Calculated properties

At the r2SCAN+rVV10 level, AgC4O2Br2 (P2_1/c) shows a volume of the conventional unit cell of 586.1 Å³ and a number of formula units Z of 4. According to rev-vdW-DF2, Hf5Pt3Si8 (Pm) has a volume of the unit cell (Z = 1) of 263.4 Å³. At the r2SCAN level, BaAgSb (I4_1md) shows a volume of the conventional unit cell (12 atoms) of 385.5 Å³ and a volume per atom of 32.12 Å³. According to LAK, In2PAs (P-4m2) has a volume of the unit cell of 112.9 Å³ and a number of formula units Z of 1. According to PBE, La3Pu2Sb3 (P6_3/mcm) has a volume of the unit cell of 505.1 Å³ and a number of atoms in the cell of 16. At the PBEsol level, LaCu2 (P6/mmm) shows a unit cell volume (3 atoms) of 59.52 Å³. According to r2SCAN+rVV10, SrCo2As2 (I4/mmm) has a volume of the unit cell (10 atoms) of 177.9 Å³. According to r2SCAN, Zr2AuB2 (Cmmm) has a unit cell volume (Z = 2) of 142.8 Å³ and a volume per atom of 14.28 Å³. At the GFN1-xTB (tight binding) level, B4NP2As (P3m1) shows a cell volume (Z = 1) of 86.65 Å³. At the r2SCAN-L level, Sr2Ca2P2S (I4/mmm) shows a unit cell volume of 403.2 Å³, a number of atoms in the cell of 14 and a volume per atom of 28.80 Å³. According to PBEsol, VMo (Imma) has a conventional cell volume of 112.5 Å³ and a number of atoms in the cell of 8. At the PBEsol level, Au2Ge (P6_3/mmc) shows a cell volume (6 atoms) of 105.5 Å³. At the PBEsol level, GaAlPAs (Pmm2) shows a volume of the unit cell of 86.08 Å³ and a number of formula units Z of 1. At the r2SCAN level, Heusler LaAg2In shows a unit cell volume (16 atoms) of 373.4 Å³ and a volume per atom of 23.34 Å³. According to r2SCAN, PdGe (P6_3/mmc) has a cell volume V of 67.43 Å³ and a number of atoms in the cell of 4. At the PET-MAD-S 1.6 (machine-learned potential) level, LaAlPAs (Pmm2) shows a conventional cell volume of 344.9 Å³ and a number of atoms in the cell of 12. At the r2SCAN level, Gd16Ir4In4O (F-43m) shows a unit cell volume of 2588 Å³, a number of formula units Z of 4 and a volume per atom of 25.88 Å³. According to r2SCAN, Li2In5Ag (I4/mmm) has a unit-cell volume (16 atoms) of 341.9 Å³. At the r2SCAN level, K4LiSn2N3 (P1) shows a unit-cell volume (20 atoms) of 578.4 Å³. According to PBEsol, Cd3Hg3SSe5 (Cm) has a unit cell volume (24 atoms) of 670.5 Å³. At the r2SCAN level, Ni3GeSe4 (Pc) shows a unit-cell volume of 315.1 Å³ and a number of atoms in the cell of 16. At the PET-MAD-S 1.6 (machine-learned potential) level, Zr2CSi (Pmm2) shows a volume of the conventional unit cell (4 atoms) of 67.69 Å³. At the HSE06 level, BaCaGa (P-1) shows a unit cell volume of 219.3 Å³, a number of formula units Z of 2 and a volume per atom of 36.55 Å³. At the r2SCAN+U level, FeScO3 (P6_3cm) shows a cell volume (Z = 6) of 333.9 Å³. According to r2SCAN, α-Al2S3 (P6_1) has a volume of the unit cell of 657.0 Å³ and a number of formula units Z of 6. According to r2SCAN+rVV10, CeHg2F8 (I-42m) has a unit cell volume (22 atoms) of 333.7 Å³ and a volume per atom of 15.17 Å³. According to SevenNet-0 (machine-learned potential), Mg2OsH6 (Fm-3m) has a volume of the conventional unit cell (36 atoms) of 298.4 Å³. At the PBE level, TaReMoP3 (P-6) shows a unit-cell volume of 88.78 Å³ and a number of atoms in the cell of 6. According to PBEsol, Cu2ZnSiO4 (P-3m1) has a volume of the conventional unit cell (8 atoms) of 85.21 Å³. According to r2SCAN+rVV10, anti-Ruddlesden–Popper Ba4As2O (I4/mmm) has a cell volume of 454.4 Å³ and a number of formula units Z of 2. At the PBEsol level, LaAl2Ge2 (P-3m1) shows a unit cell volume (Z = 1) of 113.3 Å³. According to PET-OMat-S (machine-learned potential), MgLi5P (P4/mmm) has a conventional cell volume of 129.3 Å³ and a number of formula units Z of 1.